According to HSE06 + spin-orbit coupling, half-Heusler NbIrSn has a undoped conductivity over relaxation time (900 K) of 0.0087 ×10¹⁸ per Ω m s.
At the AM05 level, YTlTe2 in R-3m shows a theoretical smallest direct gap of 1.331 eV.
At the r2SCAN+rVV10 level, Cs3La2CeS6 in C2/m, #12 shows a formation energy of -2.17 eV per atom.
At the r2SCAN with HSE06 band edges level, an aluminum substitutional on tin in Cu2ZnSnSe3S in P1, #1 (growth conditions most conducive to defect formation) shows a formation energy with Fermi level at valence band top (charge 0) of 0.92 eV and a formation energy with Fermi level at valence band top (charge -1) of 0.96 eV.
According to DFT-r2SCAN, Ti5GaAs2 in I4/mcm, #140 has a colour CIELAB (L*) of 75, a colour CIELAB (a*) of 1, a colour CIELAB (b*) of 6 and a colour CIELAB (C*) of 6.
At the DFT-r2SCAN level, NaZn4P3 in R-3m, #166 shows a hole mass (in the ab plane) of 0.39 m_e and a hole mass (along c) of 2.4 m_e.
At the DFT-r2SCAN level, Ca2MgGe2O7 in P-42_1m, #113 shows an electron effective mass of 0.45 electron masses.
At the r2SCAN with HSE06 band edges level, a gallium vacancy defect in AgZn2GaSe4 in Pm, #6 (growth conditions most conducive to defect formation) (remark: further charges may be stable) shows a formation energy with Fermi level at valence band top (charge -2) of 1.17 eV and a formation energy with Fermi level at valence band top (charge -3) of 2.34 eV.
According to DFT-r2SCAN, LaZnGa3 (101) in I4mm, #107 has a surface energy of 1.12 J/m².
According to HISS, PtNi2Cu3 (11-20) in P-6m2, #187 (5.2 Å thin film) has a theoretical band gap of 0.00 eV.
At the r2SCAN+U level, SrCu2Ge2O7 in Pnma, #62 shows a shear modulus of 38.5 GPa and a Young's modulus of 100 GPa.
At the DFT-r2SCAN level, Hf6PdBi2 in P-62m, #189 shows an absorption of a small sphere in water (400 to 700 nm) of 14 μm²/μm³ and an absorption of a small sphere in water (700 to 1350 nm) of 4.1 μm²/μm³.
At the r2SCAN+rVV10 level, NaOH·H2O in P2_1/c, #14 shows a shear modulus of 11 GPa and a Young's modulus of 29 GPa.
According to SevenNet-0 (machine-learned potential), TaRuCu4 in F-43m, #216 has a longitudinal speed of sound in a polycrystal of 4.282 km/s, a transverse speed of sound in a polycrystal of 1.532 km/s and an elastic Debye temperature of 221.2 K.
At the PET-OMat-S (machine-learned potential) level, La2AgAuIn2Ga4 in C2, #5 shows a lowest optical phonon at the zone centre (negative if imaginary) of 37.49 cm⁻¹.
According to r2SCAN+U+rVV10, FeH2Br5 in P2_1/m, #11 has a distance to the next valence band of its spin of 0.00 eV.
At the PBEsol+DMFT level, Co2Pt5Ni3 in C2/m, #12 ((001) in-plane biaxial strain of -0.8%) shows a largest lasting moment of a d shell in the paramagnet of 1.328 μB, a largest instantaneous moment of a d shell of 1.810 μB and a mass enhancement of the quasiparticles of 2.236.
At the DFT-r2SCAN level, KLi2LaI6 in R3, #146 (remark: doubtful) shows a hole mass (harmonic mean over directions) of 1.585 m_e.
At the r2SCAN+U level, Co5V2O8(OH)4 in C2/m, #12 shows a field gradient Vzz (V) of -1.44 ×10²¹ V/m², a field gradient's asymmetry (V) of 0.54, a quadrupole coupling size (V) of 1.81 MHz, a highest NQR line (V) of 0.376 MHz, a field gradient Vzz (H) of 4.14 ×10²¹ V/m² and a field gradient's asymmetry (H) of 0.02.
According to DFT (LDA), Y5CN4 in R-3m has a density of states within about 0.4 eV of the Fermi level of 0.256 states/eV per atom.
According to DFT-PBEsol, YGaCO in P63mc has a formation energy of -1.39 eV per atom.
At the DFT-r2SCAN level, Ta2Ni3Ir3 in Pmmm, #47 shows a unscreened plasma energy of free electrons of 3.48 eV, a least unscreened plasma energy over polarisations of 3.36 eV, a lowest plasmon of 16.15 eV, a sunlight absorbed by an opaque piece of 40 %, a daylight through a 10 nm film of 10 % and a width of hyperbolic range of 0.00 eV.
At the r2SCAN+rVV10 level, NaLa5Se8 in I-4, #82 shows a mean Bader basin volume (Na) of 9.7 Å³, a mean Bader basin volume (La) of 21.3 Å³ and a mean Bader basin volume (Se) of 31.8 Å³.
According to DFT-r2SCAN, NaAtO3 in Pnma, #62 has a hole mass (along b) of 2.7 m_e, a hole mass (along a) of 7.7 m_e and a hole mass (along c) of 8.8 m_e.